Task: estimate the DFT-r2SCAN result for AlGaAg2O4 [I-4].
Answer: highest polar longitudinal frequency 826 cm-1

Task: estimate the DFT-r2SCAN result for RbScS2 [R-3m].
Answer: highest polar longitudinal frequency 369 cm-1

Task: estimate the DFT-r2SCAN result for TbNaO2 [I4_1/amd].
Answer: highest polar longitudinal frequency 577 cm-1

Task: estimate the DFT-r2SCAN result for SrHCl [P4/nmm].
Answer: highest polar longitudinal frequency 1075 cm-1